First-principles data

crystal; symmetry; theory; result
V2Cr2C3; C2/m; r²SCAN with spin–orbit coupling; "magnetocrystalline anisotropy constant 0.17 MJ/m³; MCA energy 0.037 meV per magnetic atom"
Al5AuPtLa; Imm2, orthorhombic; r2SCAN meta-GGA; "⟨q_Bader⟩(La) 1.54 e; ⟨q_Bader⟩(Pt) -4.28 e; ⟨q_Bader⟩(Au) -3.56 e; ⟨q_Bader⟩(Al) 1.26 e"